Calculated properties

Pd₅Cu₂Bi (No. 139); r2SCAN; ħω_p 4.19 eV; Fermi velocity v_F (rms) 4.31 ×10⁵ m/s; product of resistivity and mean free path 13.1 ×10⁻¹⁶ Ω m²; smallest principal plasma frequency 4.05 eV; plasma frequency along the direction where it is highest 4.47 eV; ρ_0λ along the best axis 11.7 ×10⁻¹⁶ Ω m²
Sr₂MgZrS₅ (No. 36); r2SCAN shifted to the HSE06 gap; calculated onset–gap separation (E_onset − E_gap) 0.35 eV; direct absorption edge (α = 10 μm⁻¹) 2.96 eV; direct contribution to the absorption coefficient at 589 nm 0.00 per μm; ideal solar cell efficiency η (thickness L = 0.5 μm, direct absorption) 11.7 %
pyrochlore Sc₂Si₂O₇ (No. 227), Ce substituting for Sc; r2SCAN with HSE06 band edges; zero-phonon transition energy for hole capture by the q = 0 defect 3.30 eV; ⟨ħω⟩ (h⁺ capture, initial q = 0) 83 meV; peak photon energy emitted if hole capture by the 0 charge state is radiative 2.36 eV
As2Se2S (C2/m), S on Se's site, site 4i at 0.27 0 0.33; HSE06; trap level E_t − E_v (0/2-) 0.78 eV; trap depth E_c − E_t (0/2-) 0.33 eV
TiSi2C3 (P63mc); r2SCAN; frequency of the lowest Γ-point optical mode (negative values denote imaginary frequencies) 58.44 cm^-1; mean κ_lat (T = 300 K) 128.4 W/(m K); lattice thermal conductivity κ_⊥ (normal to c) at 300 K 164.8 W/(m K); lattice thermal conductivity parallel to c (300 K) 55.58 W/(m K); average lattice thermal conductivity of the isotopically pure crystal at 300 K 145.0 W/(m K)
CaMgNp2O8 (Cmmm); r2SCAN+U; unsigned quadrupole coupling constant (QCC) of Mg 1.29 MHz; highest zero-field quadrupole resonance frequency of the Mg nuclei 0.350 MHz
B2 NiMn (Pm-3m); rSCAN; density of states within about 0.2 eV of the Fermi energy 0.494 states/eV per atom; average Fermi velocity 5.197 10⁵ m/s; degree of spin polarisation around E_F -40.56 %; largest atomic spin magnetic moment 3.879 μB
ordered YInSe₂.₅S₀.₅ (No. 8), -1.5% uniaxial strain along [001]; HSE06+D3(BJ); V/N 26.8 Å³ per atom
Y₃PdPtAgIn₃ (No. 174); r2SCAN; density of states at the Fermi level 0.48 per eV per atom
Co₃Ni (No. 123); r2SCAN; V/N 10.7 Å³ per atom
CaLa2Se4 (I-42d); r2SCAN+rVV10; average frequency weighted by the Ca partial VDOS 151 cm^-1; average frequency weighted by the La partial VDOS 108 cm^-1; average frequency weighted by the Se partial VDOS 131 cm^-1
bartelkeite (PbFeGe₃O₇(OH)₂·H₂O), at 300 K; r2SCAN+U; 50% thermal conductivity accumulation frequency 47 cm^-1